Compound; Symmetry; Case; measured; Theory; Remark; Result
NbRh; P4/mmm; -; -; r2SCAN; -; magnetic moment per atom 0.00 μB/atom
Pd2Bi; I4/mmm; -; -; r2SCAN; -; "Pd 4d PDOS at EF (states/eV/Pd atom) 0.25; Bi 6s PDOS at EF (states/eV/Bi atom) 0.086; Bi 6p PDOS at EF (states/eV/Bi atom) 0.41"
Si0.03125Ge0.96875/Si0.875Sn0.125 on Si(001); -; -; -; HSE06+SOC; -; "conduction band offset Ec(Si0.875Sn0.125) − Ec(Si0.03125Ge0.96875) -0.404 eV; valence band offset Ev(Si0.03125Ge0.96875) − Ev(Si0.875Sn0.125) 0.521 eV; calculated energy gap of Si0.03125Ge0.96875 0.483 eV; calculated energy gap of Si0.875Sn0.125 0.600 eV"
In4Al3As2Sb5; R3m; +3% uniaxial strain along [0001], other dimensions held; -; MACE-MPA-0 (machine-learned potential); -; minimum optical phonon frequency ω_min at the Γ point (imaginary modes negative) 21.74 cm^-1
WSi2; P6222; -; WSi2 (I4/mmm): bulk modulus 222 GPa; r2SCAN; -; bulk modulus B 235 GPa
KCuPdF6; P2; -; -; r2SCAN; -; "Cu–F nearest-neighbor distance 1.89 Å; Pd–F nearest-neighbor distance 1.94 Å; K–F nearest-neighbor distance 2.55 Å"
Co2Se3S; C2/m; -; -; r²SCAN+rVV10; -; "sulfur electric field gradient (Vzz) 1.93 ×10²¹ V/m²; EFG asymmetry parameter η at the S site 0.42; magnitude of e²qQ/h at the S site 3.24 MHz; highest ν_NQR(S) 1.66 MHz"
Hg2BeTe3; Cc; -; -; Meep, on r²SCAN with the gap of HSE06; -; "wire-grid polarisation extinction ratio for 248 nm light 36.3 dB; wire-grid polarizer transmittance at 248 nm 44 %"
Pd (111) on Bi2O3 (−101); -; -; -; r²SCAN+rVV10; -; separation between the metal and substrate slabs 2.07 Å
Ni5Zn4In; P4/mmm; -; -; r2SCAN; -; "wavelength of the dip in reflectivity 390 nm; reflectance at the dip 28 %"
double perovskite Ca2FeMoO6; -; -; -; r²SCAN+U; -; calculated fundamental gap including spin–orbit effects 0.93 eV
Y2Cu15Al2; R-3m; -; -; r2SCAN; -; "Y 4d PDOS at EF (states/eV/Y atom) 1.10; Cu 3d PDOS at EF (states/eV/Cu atom) 0.14; Al 3p PDOS at EF (states/eV/Al atom) 0.73"
Zr4CuAl; P4/mcc; -; -; r2SCAN; -; "ρλ along the worst axis 19.8 ×10⁻¹⁶ Ω m²; transport spin polarization Pt 7 %"
LiHfIrGe; F-43m; using the LiHfIrSn cell parameters; -; r2SCAN; -; calculated lowest direct band-gap energy E_dir 0.940 eV
K2HgSnPo4; I-42m; -; -; r²SCAN+rVV10; -; "hull distance 0.0 meV atom⁻¹; E_coh 2.52 eV atom⁻¹; crystallographic density Dx 7.15 g/cm^3; formation energy with SOC -0.500 eV atom⁻¹"
Ga3AlP2Sb2; Cmm2; +3% uniaxial strain along [001]; -; HSE06; -; minimum optical phonon frequency ω_min at the Γ point (imaginary modes negative) 72.87 cm^-1
CaNi12B6; R-3m; (10-11) surface, ending in 2 Ni over Ni; -; r2SCAN; -; E_vac − EF 4.64 eV
IrSb3; Im-3; -; -; GW (G₀W₀@r²SCAN); -; "renormalisation factor Z at the valence-band maximum 0.76; quasi-particle pole strength at the conduction band bottom 0.74"
LaIr4Sn3Sb9; R3; temperature: 300; -; r²SCAN+rVV10; -; c-axis κ_lat at room temperature from first-principles Boltzmann transport (r²SCAN) 2.97 W/m-K
Ti3SeBr4Cl3; P3; -; -; HSE06; -; calculated smallest direct band-gap energy Eg,dir 2.38 eV
AgReO2F4; P-421m; -; -; r²SCAN+rVV10 shifted to the HSE06 gap; -; "energy at which direct absorption first reaches 1 per micrometre 3.77 eV; calculated optical absorption onset relative to Eg 0.37 eV; energy at which direct absorption first reaches 10 per micrometre 4.26 eV; coefficient of direct absorption for 589 nm light 0.00 per μm; theoretical maximum power conversion efficiency of a 0.5 μm thick solar cell from direct absorption 0.8 %"
Na2InGaSe4; I-4; -; -; r2SCAN; without LO-TO splitting; highest-frequency Γ mode without LO–TO splitting 248 cm^-1
ordered inverse spinel Mg2MnO4; -; -; -; r²SCAN+U; -; specific heat capacity at constant volume cV (T = 298 K) 0.735 J/(g K)
Pr7Pt3; P63mc; -; -; r2SCAN; -; average volume per atom 29.7 Å3/atom